Computed values

Ni0.25Co0.75Ta2O6 in P42/mnm, random alloy | r2SCAN+U | mixing energy: 0.1 meV/atom | interaction parameter: 0.005 eV per shared site | density: 8.33 g/cm³ | volume above Vegard's law: 0.0 %
Nb2F13 in P-1 | r2SCAN+rVV10 shifted to the HSE06 gap | refractive index at long wavelengths: 1.66 | electronic permittivity: 2.75 | refractive index at 589 nm: 1.71 | birefringence at long wavelengths: 0.257 | birefringence at 589 nm: 0.359 | Abbe number: 14